compound	space group	system	theory	remark	result	observed
tetragonal F1 K2 O10 Sc1 Si4	I4/m	T = 300 K	DFT-r2SCAN	-	frequency below which heat is carried (90%) 429 cm-1	-
AgI	F-43m	-	HSEsol	-	energy of formation -0.36 eV per atom	formation enthalpy = -14.91 kcal/mol (zinc blende (γ))
tetragonal Cd1 Sb2	I4_122	under biaxial strain of +0.75% in the (110) plane	DFT-r2SCAN	-	lowest optical phonon at the zone centre (negative if imaginary) 38.31 cm⁻¹	-
Ta28.57O71.43 glass	-	P_O	DFT-HSE06	this method failed its lab check; a learned potential made the glass	standard deviation over sites of the transition level above valence band (+1/0) 0.39 eV; standard deviation over sites of the transition level above valence band (0/-1) 0.33 eV; standard deviation over sites of the transition level above valence band (+1/-1) 0.34 eV	-
monoclinic Li3 O4 Ru1	P2/c	-	DFT-r2SCAN	-	energy of formation -1.81 eV per atom	-
orthorhombic Ba1 Ca2 Zn2	Cmmm	-	DFT-r2SCAN	-	elastic constant (C44) 15.0 GPa; elastic constant (C55) 20.0 GPa; elastic constant (C66) 16.6 GPa	-
cubic Mn2 Se4 Zn1	Fd-3m	(1 1 0)-oriented surface, terminated by a half layer of Se, with Mn beneath and, on the other side, terminated by a half layer of Se, with ZnMnSe2 beneath	DFT-r2SCAN	-	mean surface energy 0.62 J/m²; mean tensile surface stress averaged over directions 0.0 N/m	-
CsAl3Sb2Te2	I-4m2	(001) surface	r²SCAN+rVV10	-	surface semilocal ionisation energy 1.73 eV; surface semilocal electron affinity 0.26 eV	-
triclinic Al11 N1 O15	P1	-	GW (G₀W₀@r²SCAN)	-	computed band gap 7.43 eV	-
monoclinic Bi3 In1 Sb2 Te9	Cm	two-dimensional crystal, 2 monolayers	r²SCAN+D3(BJ)	-	cleavage energy 0.32 J/m²	-
AuSn4 (001) (Ccce) on ZrSiO4 (100) (I4_1/amd)	-	-	r²SCAN+rVV10 with HSE06 band edges	this method failed a lab check: a barrier's change between two metals on one substrate	electron barrier 1.90 eV; hole barrier 4.59 eV	-
orthorhombic Ba1 Ga1 La1 O4	P2_12_12_1	hole transport	r²SCAN+SOC	-	Seebeck coefficient at 300 K (doping 1e+18 per cm³) 670 μV/K; Seebeck coefficient at 300 K (doping 1e+19 per cm³) 472 μV/K; Seebeck coefficient at 300 K (doping 1e+20 per cm³) 284 μV/K; Seebeck coefficient at 300 K (doping 1e+21 per cm³) 130 μV/K	-